Computed values

- silver copper indium fluoride (AgCuInF6) (C2/c): r²SCAN C44 14.0 GPa, C55 12.8 GPa, C66 14.4 GPa, C15 2.3 GPa, C25 -8.9 GPa, C35 -1.0 GPa
- S3 Se1 Zn4 (P-43m), Va_Zn migration, ion charge: 2, path: the easiest: r²SCAN on a learned potential's paths activation energy for migration 1.10 eV
- Cu3 Mn1 S2 Se2 (C2): r²SCAN (remark: without LO-TO splitting) highest optical phonon frequency at Γ 343 cm-1
- Hf2NbCu intermetallic (P4/mmm): r²SCAN resistivity–mean free path product along the worst axis 12.0 ×10⁻¹⁶ Ω m²
- FeNi5Pt2 intermetallic (I4/mmm): r²SCAN mean atomic volume 12 Å³/atom
- In1 Sb1 Se1 (Cm), temperature: 300 K: r²SCAN+rVV10 median speed of the phonons responsible for heat conduction along the easiest heat-flow direction 1.3 km/s, median lifetime of heat-carrying phonons along the direction of highest thermal conductivity 21 ps
- SrCl2(111) covered by Pt(111): r²SCAN+rVV10 shortest interfacial contact distance 2.41 Å, potential step due to the interface dipole 0.860 eV
- cobalt manganese chromium sulfide (CoMnCr4S8) (F-43m): r²SCAN phonon free energy at 50 K 46 meV per atom, phonon free energy at 100 K 44 meV per atom, phonon free energy at 200 K 33 meV per atom, phonon free energy at 298 K 13 meV per atom, phonon free energy at 600 K -90 meV per atom, phonon free energy at 1000 K -285 meV per atom
- Ge1 Ir1 La1 P1 (P4/nmm): r²SCAN DOS(E_F) 0.34 per eV per atom
- CaWO4 (I41/a), -3% uniaxial strain along [001]: HSE lowest optical phonon frequency at Γ (imaginary shown as negative) 91.37 cm-1
- 2H-molybdenum disulfide (P63/mmc), complex formed by Se substituting for S and a vacant Mo site: HSE binding energy E_b (positive if bound) for Se_S^0 + Va_Mo^0 ⇌ (Se_S–Va_Mo)^0 0.18 eV, binding energy E_b (positive if bound) for Se_S^0 + Va_Mo^- ⇌ (Se_S–Va_Mo)^- 0.13 eV, binding energy E_b (positive if bound) for Se_S^0 + Va_Mo^2- ⇌ (Se_S–Va_Mo)^2- 0.15 eV
- lithium zirconium phosphide (LiZrP) (I4/mmm): r²SCAN closest Li–Li contact distance 2.59 Å, shortest Li–P distance 2.61 Å, shortest Zr–P distance 2.68 Å
- Ti2Co2In (P4/mbm): vdW-DF-cx DOS within ~0.2 eV of E_F 0.816 states/eV per atom
- NdZn2 intermetallic (Imma): r²SCAN (remark: metallic, and in good metals electrons carry most of the heat) K/G 2.27, longitudinal wave speed c_L 3.58 km/s, shear-wave speed c_s 1.88 km/s, mean sound speed 2.11 km/s, Debye temperature (Θ_D) 227 K, theoretical minimum κ_L 0.53 W/m-K
- a-O-La (40 at.% La, balance O), Ti interstitial, mean across sites: r²SCAN (remark: the same calculation in HSE06 failed its lab check; a learned potential made the glass) charge-state transition level (3+/4+) referenced to the VBM 2.67 eV, charge-state transition level (2+/3+) referenced to the VBM 3.00 eV, charge-state transition level (+/2+) referenced to the VBM 3.23 eV, charge-state transition level (0/+) referenced to the VBM 3.29 eV, charge-state transition level (2+/4+) referenced to the VBM 2.83 eV, charge-state transition level (+/3+) referenced to the VBM 3.12 eV
- strontium mononitride (C2/m): optPBE-vdW (remark: doubtful: it includes the strain energy of another functional's geometry) heat of formation -0.7 eV per atom
- barium scandium ruthenium oxide (Ba2ScRuO6) (Fm-3m): r²SCAN + spin-orbit coupling m_L(O) with spins along the c direction 0.003 Bohr magnetons, m_L(O) with spins along the a direction 0.003 Bohr magnetons
- C18H14O2 (P-1): r²SCAN+rVV10 splitting of the top two valence bands 0.38 eV
- 2H delafossite silver cobalt oxide: r²SCAN+U energy above the ground-state hull 0.0 meV per atom, crystal density 7.57 g/cm^3
- O11 P2 Sr1 Ta2 (R-3m): r²SCAN bulk modulus 95 GPa
- sodium yttrium sulfide (R-3m): HSE magnetic moment per atom 0.0 μB per atom
- Al1 C1 O1 Sc1 (R-3m): r²SCAN+rVV10 heat of formation -2.0 eV per atom
- Br6 Rb2 Se1 (Fm-3m): r²SCAN+rVV10 heat of formation -1.1 eV per atom
- Ba1 Cu1 Fe1 O5 Y1 (P4mm), temperature: 600 K: r²SCAN+U median speed of the phonons responsible for heat conduction along the easiest heat-flow direction 2.4 km/s, median lifetime of heat-carrying phonons along the direction of highest thermal conductivity 1.9 ps